First-principles data

r2SCAN+rVV10 gives NaYPuBr6 in P-31c a site moments (Y) of 0.07 μB and a site moments (Pu) of 5.44 μB.